First-principles data

| compound | space group | system | theory | remark | result |
|---|---|---|---|---|---|
| β-barium dihydroxide | - | positive charge carriers (holes) | HSE06 + SOC | - | thermoelectric power at 900 K and a carrier density of 1e+18 cm⁻³ 819 μV K⁻¹; thermoelectric power at 900 K and a carrier density of 1e+19 cm⁻³ 621 μV K⁻¹; thermoelectric power at 900 K and a carrier density of 1e+20 cm⁻³ 423 μV K⁻¹; thermoelectric power at 900 K and a carrier density of 1e+21 cm⁻³ 230 μV K⁻¹ |
| MgZn3W4O16 | P2 | n-type carriers | r²SCAN + SOC | - | thermoelectric power at 900 K and a carrier density of 1e+18 cm⁻³ -740 μV K⁻¹; thermoelectric power at 900 K and a carrier density of 1e+19 cm⁻³ -542 μV K⁻¹; thermoelectric power at 900 K and a carrier density of 1e+20 cm⁻³ -346 μV K⁻¹; thermoelectric power at 900 K and a carrier density of 1e+21 cm⁻³ -163 μV K⁻¹ |
| Ba2LuNbO6 | Fm-3m | n-type carriers | r²SCAN + SOC | - | thermoelectric power at 900 K and a carrier density of 1e+18 cm⁻³ -774 μV K⁻¹; thermoelectric power at 900 K and a carrier density of 1e+19 cm⁻³ -576 μV K⁻¹; thermoelectric power at 900 K and a carrier density of 1e+20 cm⁻³ -378 μV K⁻¹; thermoelectric power at 900 K and a carrier density of 1e+21 cm⁻³ -182 μV K⁻¹ |
| Sn6SiO8 | P6_3mc | n-type carriers | HSE06 + SOC | - | thermoelectric power at 900 K and a carrier density of 1e+18 cm⁻³ -646 μV K⁻¹; thermoelectric power at 900 K and a carrier density of 1e+19 cm⁻³ -448 μV K⁻¹; thermoelectric power at 900 K and a carrier density of 1e+20 cm⁻³ -253 μV K⁻¹; thermoelectric power at 900 K and a carrier density of 1e+21 cm⁻³ -69 μV K⁻¹ |
| ScRuP | P-62m | positive charge carriers (holes) | r²SCAN + SOC | The undoped crystal's own electrons and holes change the coefficient by 10 μV/K or more up to 10²¹ per cm³ at 300 K, up to 10²¹ at 600 K and up to 10²¹ at 900 K, and the second set's often at heavier doping and lower temperature too. Those values, of which some even have their sign reversed, hang on the overlap, and on giving electrons and holes the same relaxation time. r2SCAN can close a real gap. HSE06 gives these bands no gap | thermoelectric power at 900 K and a carrier density of 1e+18 cm⁻³ -1 μV K⁻¹; thermoelectric power at 900 K and a carrier density of 1e+19 cm⁻³ -1 μV K⁻¹; thermoelectric power at 900 K and a carrier density of 1e+20 cm⁻³ -1 μV K⁻¹; thermoelectric power at 900 K and a carrier density of 1e+21 cm⁻³ -3 μV K⁻¹ |
| BaCuScTe3 | Cmcm | holes | r²SCAN + SOC | The undoped crystal's own electrons and holes change the coefficient by 10 μV/K or more up to 10¹⁹ per cm³ at 600 K and up to 10¹⁹ at 900 K, and the second set's often at heavier doping and lower temperature too. Those values hang on the gap, and on giving electrons and holes the same relaxation time. r2SCAN usually makes a gap too narrow. HSE06 gives these bands a gap of 0.60 eV | thermoelectric power at 900 K and a carrier density of 1e+18 cm⁻³ 51 μV K⁻¹; thermoelectric power at 900 K and a carrier density of 1e+19 cm⁻³ 140 μV K⁻¹; thermoelectric power at 900 K and a carrier density of 1e+20 cm⁻³ 176 μV K⁻¹; thermoelectric power at 900 K and a carrier density of 1e+21 cm⁻³ 59 μV K⁻¹ |
| HfAuIn | F-43m | holes | HSE06 + SOC | - | thermoelectric power at 900 K and a carrier density of 1e+18 cm⁻³ -169 μV K⁻¹; thermoelectric power at 900 K and a carrier density of 1e+19 cm⁻³ 35 μV K⁻¹; thermoelectric power at 900 K and a carrier density of 1e+20 cm⁻³ 295 μV K⁻¹; thermoelectric power at 900 K and a carrier density of 1e+21 cm⁻³ 132 μV K⁻¹ |
| lanthanum monobismuthide (LaBi) | Fm-3m | n-type carriers | r²SCAN + SOC | The undoped crystal's own electrons and holes change the coefficient by 10 μV/K or more up to 10²⁰ per cm³ at 300 K, up to 10²¹ at 600 K and up to 10²¹ at 900 K, and the second set's often at heavier doping and lower temperature too. Those values hang on the overlap, and on giving electrons and holes the same relaxation time. r2SCAN can close a real gap. HSE06 gives these bands no gap | thermoelectric power at 900 K and a carrier density of 1e+18 cm⁻³ -17 μV K⁻¹; thermoelectric power at 900 K and a carrier density of 1e+19 cm⁻³ -17 μV K⁻¹; thermoelectric power at 900 K and a carrier density of 1e+20 cm⁻³ -23 μV K⁻¹; thermoelectric power at 900 K and a carrier density of 1e+21 cm⁻³ -47 μV K⁻¹ |
| HoPtBi | F-43m | holes | r²SCAN + SOC | The undoped crystal's own electrons and holes change the coefficient by 10 μV/K or more up to 10¹⁹ per cm³ at 300 K, up to 10²⁰ at 600 K and up to 10²⁰ at 900 K, and the second set's often at heavier doping and lower temperature too. Those values, of which some even have their sign reversed, hang on the overlap, and on giving electrons and holes the same relaxation time. In the DFT code and without spin-orbit coupling, HSE06 gives these bands no gap | thermoelectric power at 900 K and a carrier density of 1e+18 cm⁻³ -57 μV K⁻¹; thermoelectric power at 900 K and a carrier density of 1e+19 cm⁻³ -49 μV K⁻¹; thermoelectric power at 900 K and a carrier density of 1e+20 cm⁻³ 34 μV K⁻¹ |
| calcium acetylide (CaC2) | I4/mmm | n-type carriers | HSE06 + SOC | - | thermoelectric power at 900 K and a carrier density of 1e+18 cm⁻³ -611 μV K⁻¹; thermoelectric power at 900 K and a carrier density of 1e+19 cm⁻³ -414 μV K⁻¹; thermoelectric power at 900 K and a carrier density of 1e+20 cm⁻³ -222 μV K⁻¹; thermoelectric power at 900 K and a carrier density of 1e+21 cm⁻³ -74 μV K⁻¹ |
| Ca5MgSe6 | C2/m | electrons | HSE06 + SOC | - | thermoelectric power at 900 K and a carrier density of 1e+18 cm⁻³ -631 μV K⁻¹; thermoelectric power at 900 K and a carrier density of 1e+19 cm⁻³ -433 μV K⁻¹; thermoelectric power at 900 K and a carrier density of 1e+20 cm⁻³ -240 μV K⁻¹; thermoelectric power at 900 K and a carrier density of 1e+21 cm⁻³ -78 μV K⁻¹ |
| TaO(PO4) | P4/n | holes | HSE06 + SOC | - | thermoelectric power at 900 K and a carrier density of 1e+18 cm⁻³ 845 μV K⁻¹; thermoelectric power at 900 K and a carrier density of 1e+19 cm⁻³ 647 μV K⁻¹; thermoelectric power at 900 K and a carrier density of 1e+20 cm⁻³ 448 μV K⁻¹; thermoelectric power at 900 K and a carrier density of 1e+21 cm⁻³ 252 μV K⁻¹ |
| LiInGeO4 | Pnma | holes | r²SCAN + SOC | - | thermoelectric power at 900 K and a carrier density of 1e+18 cm⁻³ 822 μV K⁻¹; thermoelectric power at 900 K and a carrier density of 1e+19 cm⁻³ 624 μV K⁻¹; thermoelectric power at 900 K and a carrier density of 1e+20 cm⁻³ 426 μV K⁻¹; thermoelectric power at 900 K and a carrier density of 1e+21 cm⁻³ 232 μV K⁻¹ |
| ordered Cd0.5Zn0.5Se | Pmn2_1 | n-type carriers | HSE06 + SOC | - | thermoelectric power at 900 K and a carrier density of 1e+18 cm⁻³ -377 μV K⁻¹; thermoelectric power at 900 K and a carrier density of 1e+19 cm⁻³ -191 μV K⁻¹; thermoelectric power at 900 K and a carrier density of 1e+20 cm⁻³ -64 μV K⁻¹ |
| CaSi2B2O8 | P-1 | positive charge carriers (holes) | HSE06 + SOC | - | thermoelectric power at 900 K and a carrier density of 1e+18 cm⁻³ 752 μV K⁻¹; thermoelectric power at 900 K and a carrier density of 1e+19 cm⁻³ 553 μV K⁻¹; thermoelectric power at 900 K and a carrier density of 1e+20 cm⁻³ 355 μV K⁻¹; thermoelectric power at 900 K and a carrier density of 1e+21 cm⁻³ 160 μV K⁻¹ |
| BaZn2P2 | I4/mmm | electrons | HSE06 + SOC | - | thermoelectric power at 900 K and a carrier density of 1e+18 cm⁻³ -216 μV K⁻¹; thermoelectric power at 900 K and a carrier density of 1e+19 cm⁻³ -304 μV K⁻¹; thermoelectric power at 900 K and a carrier density of 1e+20 cm⁻³ -142 μV K⁻¹ |
| RbSr4(BO3)3 | Ama2 | positive charge carriers (holes) | HSE06 + SOC | The holes are so heavy that they may hop rather than move in bands, which the calculation assumes | thermoelectric power at 900 K and a carrier density of 1e+18 cm⁻³ 773 μV K⁻¹; thermoelectric power at 900 K and a carrier density of 1e+19 cm⁻³ 574 μV K⁻¹; thermoelectric power at 900 K and a carrier density of 1e+20 cm⁻³ 375 μV K⁻¹; thermoelectric power at 900 K and a carrier density of 1e+21 cm⁻³ 172 μV K⁻¹ |
| platinum(II) sulfate (PtSO4) | P4_2/m | positive charge carriers (holes) | HSE06 + SOC | - | thermoelectric power at 900 K and a carrier density of 1e+18 cm⁻³ 837 μV K⁻¹; thermoelectric power at 900 K and a carrier density of 1e+19 cm⁻³ 638 μV K⁻¹; thermoelectric power at 900 K and a carrier density of 1e+20 cm⁻³ 440 μV K⁻¹; thermoelectric power at 900 K and a carrier density of 1e+21 cm⁻³ 243 μV K⁻¹ |
| PtIn8O8 | Fm-3m | positive charge carriers (holes) | HSE06 + SOC | - | thermoelectric power at 900 K and a carrier density of 1e+18 cm⁻³ 812 μV K⁻¹; thermoelectric power at 900 K and a carrier density of 1e+19 cm⁻³ 614 μV K⁻¹; thermoelectric power at 900 K and a carrier density of 1e+20 cm⁻³ 415 μV K⁻¹; thermoelectric power at 900 K and a carrier density of 1e+21 cm⁻³ 212 μV K⁻¹ |
| In2SnO5 | Cmcm | positive charge carriers (holes) | r²SCAN + SOC | - | thermoelectric power at 900 K and a carrier density of 1e+18 cm⁻³ 836 μV K⁻¹; thermoelectric power at 900 K and a carrier density of 1e+19 cm⁻³ 637 μV K⁻¹; thermoelectric power at 900 K and a carrier density of 1e+20 cm⁻³ 439 μV K⁻¹; thermoelectric power at 900 K and a carrier density of 1e+21 cm⁻³ 242 μV K⁻¹ |
| Sr3Lu2O6 | I4/mmm | holes | HSE06 + SOC | - | thermoelectric power at 900 K and a carrier density of 1e+18 cm⁻³ 795 μV K⁻¹; thermoelectric power at 900 K and a carrier density of 1e+19 cm⁻³ 597 μV K⁻¹; thermoelectric power at 900 K and a carrier density of 1e+20 cm⁻³ 400 μV K⁻¹; thermoelectric power at 900 K and a carrier density of 1e+21 cm⁻³ 217 μV K⁻¹ |
| Ag3(PF6)F2 | C222 | n-type carriers | HSE06 + SOC | - | thermoelectric power at 900 K and a carrier density of 1e+18 cm⁻³ -602 μV K⁻¹; thermoelectric power at 900 K and a carrier density of 1e+19 cm⁻³ -405 μV K⁻¹; thermoelectric power at 900 K and a carrier density of 1e+20 cm⁻³ -214 μV K⁻¹; thermoelectric power at 900 K and a carrier density of 1e+21 cm⁻³ -63 μV K⁻¹ |
| NaSrP | P-62m | holes | r²SCAN + SOC | - | thermoelectric power at 900 K and a carrier density of 1e+18 cm⁻³ 713 μV K⁻¹; thermoelectric power at 900 K and a carrier density of 1e+19 cm⁻³ 516 μV K⁻¹; thermoelectric power at 900 K and a carrier density of 1e+20 cm⁻³ 328 μV K⁻¹; thermoelectric power at 900 K and a carrier density of 1e+21 cm⁻³ 188 μV K⁻¹ |
| rock-salt yttrium monoantimonide | - | positive charge carriers (holes) | HSE06 + SOC | - | thermoelectric power at 900 K and a carrier density of 1e+18 cm⁻³ -22 μV K⁻¹; thermoelectric power at 900 K and a carrier density of 1e+19 cm⁻³ -22 μV K⁻¹; thermoelectric power at 900 K and a carrier density of 1e+20 cm⁻³ -20 μV K⁻¹; thermoelectric power at 900 K and a carrier density of 1e+21 cm⁻³ 16 μV K⁻¹ |